Simulation summary

Task: estimate the r2SCAN+rVV10 result for antimony-tellurium-sulfur glass (11 at.% Sb, 82 at.% Te and 7 at.% S) (remark: a learned potential made the glass).
Answer: mass density ρm 5.658 g/cm3, Young modulus 20.201 GPa, mean coordination number 2.369, average bond length d_avg 2.824 angstrom and ΔEf 0.073 eV atom⁻¹

Task: estimate the r2SCAN meta-GGA result for LaAcRh4 [F-43m].
Answer: Ac 5f orbital occupancy per atom 0.5, occupied Ac 5f band center relative to the Fermi level -2.08 eV, Rh 4d orbital occupancy per atom 8.2 and occupied Rh 4d band center relative to the Fermi level -2.25 eV